DFT results

[BEEF-vdW] Ti2GaN [R-3m]: unit cell volume (hexagonal axes) = 158.4 Å³, number of formula units Z = 3
[DFT (PBEsol)] Sn3SiGe4 [Pm]: unit cell volume = 212.7 Å³, number of formula units Z = 1